Simulation summary

Calculations on YLi3S3 (R-3) with DFT (r2SCAN) yield a cell volume per atom of 19 Å³ per atom.

Calculations on the C49 zirconium disilicide (010)/cubic strontium oxide (100) interface, lattice match 2 with r²SCAN+rVV10 (remark: this method failed a lab check: work of separation) yield an ideal work of separation (W_sep) of 1.04 J m⁻².